{"compound": "KCeGeS4", "space_group": "P2_1", "method": "r²SCAN+rVV10", "hole mass (along b) [m_e]": 32}
{"compound": "patronite VS4", "method": "r²SCAN+rVV10", "hole mass (at 28° from the normal to the bc plane) [m_e]": 1.2, "hole mass (at 28° from c) [m_e]": 2.5, "hole mass (along b) [m_e]": 37}
{"compound": "Rb2PdI2Cl2", "space_group": "Pmm2", "method": "r²SCAN+rVV10", "hole mass (along a) [m_e]": 0.88, "hole mass (along b) [m_e]": 5.3, "hole mass (along c) [m_e]": 18}
{"compound": "Cs2CeIn2As4", "space_group": "C2/m", "method": "r²SCAN+rVV10", "hole mass (along b) [m_e]": 0.82, "hole mass (at 2° from c) [m_e]": 1.2, "hole mass (at 2° from the normal to the bc plane) [m_e]": 4.9}
{"compound": "CrIrCl6", "space_group": "C2", "method": "r²SCAN+U+rVV10", "hole mass (at 15° from [10−1]) [m_e]": 2.5, "hole mass (along b) [m_e]": 3.5, "hole mass (at 16° from [101]) [m_e]": 3.6}
{"compound": "CsMnAs", "space_group": "P4/nmm", "method": "r²SCAN+rVV10", "hole mass (in the ab plane) [m_e]": 0.60}
{"compound": "Cu3Mo4O12", "space_group": "R-3", "method": "r²SCAN+U", "hole mass (in the ab plane) [m_e]": 1.8, "hole mass (along c) [m_e]": 0.32}
{"compound": "CaCr(CO3)2", "space_group": "P-1", "method": "r²SCAN+U", "hole mass (at 17° from the normal to the ac plane) [m_e]": 26}
{"compound": "PbErInCl6", "space_group": "P-31c", "method": "r²SCAN+rVV10", "hole mass (in the ab plane) [m_e]": 1.7, "hole mass (along c) [m_e]": 19}
{"compound": "Ba2SnIr3O12", "space_group": "C2", "method": "r²SCAN", "hole mass (along b) [m_e]": 2.8, "hole mass (at 19° from the normal to the ab plane) [m_e]": 8.1, "hole mass (at 19° from a) [m_e]": 17}
{"compound": "KCu2InCl8", "space_group": "P-1", "method": "r²SCAN+rVV10", "hole mass (along [011]) [m_e]": 2.1, "hole mass (at 8° from the normal to the bc plane) [m_e]": 48}
{"compound": "KMnScS3", "space_group": "Cmcm", "method": "r²SCAN", "hole mass (along b) [m_e]": 1.9, "hole mass (along c) [m_e]": 3.3, "hole mass (along a) [m_e]": 10}
{"compound": "AgWSbO6", "space_group": "P-31c", "method": "r²SCAN", "hole mass (in the ab plane) [m_e]": 2.1, "hole mass (along c) [m_e]": 1.5}
{"compound": "SrInNbO5", "space_group": "C2/c", "method": "r²SCAN", "hole mass (at 15° from the normal to the ab plane) [m_e]": 1.7, "hole mass (at 15° from a) [m_e]": 4.1, "hole mass (along b) [m_e]": 7.0}
{"compound": "V2O3(SeO3)2", "space_group": "P21/c", "method": "r²SCAN+rVV10", "hole mass (at 7° from the normal to the ab plane) [m_e]": 2.4, "hole mass (along b) [m_e]": 4.9, "hole mass (at 7° from a) [m_e]": 10}
{"compound": "Co2(SO4)3", "space_group": "Pbcn", "method": "r²SCAN+U", "hole mass (along b) [m_e]": 4.0, "hole mass (along a) [m_e]": 7.8, "hole mass (along c) [m_e]": 10}